MgNb4O10 (space group No. 1), temp. 600 K by r2SCAN meta-GGA => single-grain lattice thermal conductivity κ_l (a axis, 100 nm grain) 2.7 W/(m·K), lattice thermal conductivity κ_L of an individual 100 nm crystallite along the b axis 2.9 W/(m·K), c-axis lattice thermal conductivity of a single 100 nm grain 2.4 W/(m·K)
AgMgPt2O6 (space group Cmmm), at 300 K by r2SCAN meta-GGA => single-grain lattice thermal conductivity κ_l (a axis, 100 nm grain) 8.0 W/(m·K), lattice thermal conductivity κ_L of an individual 100 nm crystallite along the b axis 6.1 W/(m·K), c-axis lattice thermal conductivity of a single 100 nm grain 17 W/(m·K)
Be2La2O5 (space group No. 15), temp. 300 K by r2SCAN meta-GGA => single-grain lattice thermal conductivity κ_l (a axis, 100 nm grain) 2.6 W/(m·K), lattice thermal conductivity κ_L of an individual 100 nm crystallite along the b axis 2.2 W/(m·K), c-axis lattice thermal conductivity of a single 100 nm grain 2.6 W/(m·K)
BiCa2InO6 (space group No. 14), temp. 300 K by r2SCAN meta-GGA => single-grain lattice thermal conductivity κ_l (a axis, 100 nm grain) 2.0 W/(m·K), lattice thermal conductivity κ_L of an individual 100 nm crystallite along the b axis 2.1 W/(m·K), c-axis lattice thermal conductivity of a single 100 nm grain 2.2 W/(m·K)
SrMn3(PO4)3 (space group Imma), at 300 K by r²SCAN+U => single-grain lattice thermal conductivity κ_l (a axis, 100 nm grain) 2.8 W/(m·K), lattice thermal conductivity κ_L of an individual 100 nm crystallite along the b axis 2.0 W/(m·K), c-axis lattice thermal conductivity of a single 100 nm grain 3.1 W/(m·K)
B4O7Pb (space group No. 31), temp. 600 K by r2SCAN meta-GGA => single-grain lattice thermal conductivity κ_l (a axis, 100 nm grain) 3.6 W/(m·K), lattice thermal conductivity κ_L of an individual 100 nm crystallite along the b axis 5.0 W/(m·K), c-axis lattice thermal conductivity of a single 100 nm grain 4.7 W/(m·K)
BiCrO6Ti (space group No. 102), temp. 600 K by r²SCAN+U => single-grain lattice thermal conductivity κ_l (a axis, 100 nm grain) 3.5 W/(m·K), lattice thermal conductivity κ_L of an individual 100 nm crystallite along the b axis 3.5 W/(m·K), c-axis lattice thermal conductivity of a single 100 nm grain 3.5 W/(m·K)
CaO6PtSr3 (space group No. 167), temp. 300 K by r2SCAN meta-GGA => single-grain lattice thermal conductivity κ_l (a axis, 100 nm grain) 3.6 W/(m·K), lattice thermal conductivity κ_L of an individual 100 nm crystallite along the b axis 3.6 W/(m·K), c-axis lattice thermal conductivity of a single 100 nm grain 5.1 W/(m·K)
GaO3Rh (space group No. 148), temp. 600 K by r2SCAN meta-GGA => single-grain lattice thermal conductivity κ_l (a axis, 100 nm grain) 6.0 W/(m·K), lattice thermal conductivity κ_L of an individual 100 nm crystallite along the b axis 6.0 W/(m·K), c-axis lattice thermal conductivity of a single 100 nm grain 5.2 W/(m·K)
BaO4U (space group No. 57), temp. 300 K by r2SCAN meta-GGA => single-grain lattice thermal conductivity κ_l (a axis, 100 nm grain) 1.6 W/(m·K), lattice thermal conductivity κ_L of an individual 100 nm crystallite along the b axis 2.4 W/(m·K), c-axis lattice thermal conductivity of a single 100 nm grain 2.7 W/(m·K)
ζ-O5V2, temp. 300 K by r2SCAN meta-GGA => single-grain lattice thermal conductivity κ_l (a axis, 100 nm grain) 1.8 W/(m·K), lattice thermal conductivity κ_L of an individual 100 nm crystallite along the b axis 6.6 W/(m·K), c-axis lattice thermal conductivity of a single 100 nm grain 2.2 W/(m·K)
F6GeNi (space group No. 148), temp. 300 K by r²SCAN+U => single-grain lattice thermal conductivity κ_l (a axis, 100 nm grain) 5.8 W/(m·K), lattice thermal conductivity κ_L of an individual 100 nm crystallite along the b axis 5.8 W/(m·K), c-axis lattice thermal conductivity of a single 100 nm grain 7.7 W/(m·K)